Calculated properties

PBEsol gives monoclinic ordered Hf₀.₅Ti₀.₅O₂ (C2/m) a conventional cell volume (24 atoms) of 304.6 Å³ and a volume per atom of 12.69 Å³.
vdW-DF3-opt1 predicts that triclinic GaHgI₄ (P1̄) has a conventional cell volume (Z = 2) of 447.4 Å³ and a volume per atom of 37.29 Å³.
r2SCAN predicts that hexagonal CuCdBa (P6̄m2) has a conventional cell volume (Z = 1) of 88.30 Å³.
r2SCAN predicts that orthorhombic Mo₃W₂Ta₃ (Imm2) has a conventional cell volume (Z = 2) of 264.6 Å³.
PBEsol gives monoclinic PdLa₄PS₂ (P2/m) a conventional cell volume (Z = 1) of 205.5 Å³.
MACE-MPA-0 (machine-learned potential) predicts that hexagonal BiSc₂Sb (P6₃/mmc) has a conventional cell volume of 212.2 Å³, a number of atoms in the cell of 8 and a volume per atom of 26.53 Å³.
r2SCAN gives tetragonal AlGaZnTa (I4̄m2) a conventional cell volume (8 atoms) of 123.1 Å³ and a volume per atom of 15.38 Å³.
r2SCAN+rVV10 gives tetragonal Ba₃Ge₂Si₂Te (I4̄2m) a conventional cell volume (32 atoms) of 1050 Å³.
PET-OMat-S (machine-learned potential) gives cubic In₄Co (Pm3̄m) a conventional cell volume of 125.5 Å³ and a number of formula units Z of 1.
r2SCAN+rVV10 gives monoclinic LiVO3 (C2/c) a conventional cell volume of 454.4 Å³ and a number of atoms in the cell of 40.
OFR2 predicts that Mo2Ir3Pt3 (Pm) has a conventional cell volume of 117.5 Å³ and a number of atoms in the cell of 8.
PBE gives cubic Ga₃Lu (Pm3̄m) a conventional cell volume of 75.09 Å³, a number of formula units Z of 1 and a volume per atom of 18.77 Å³.
LDA predicts that cubic Ir₂MnSi (Fm3̄m) has a conventional cell volume (16 atoms) of 207.2 Å³.
r2SCAN gives MgCdHg2Se4 (Fmm2) a conventional cell volume of 913.7 Å³ and a number of formula units Z of 4.
PBEsol gives orthorhombic AlZnY₂ (Imm2) a conventional cell volume (8 atoms) of 178.4 Å³ and a volume per atom of 22.30 Å³.
MACE-MPA-0 (machine-learned potential) gives orthorhombic HfGe₂TiO₈ (C222) a conventional cell volume (24 atoms) of 287.8 Å³.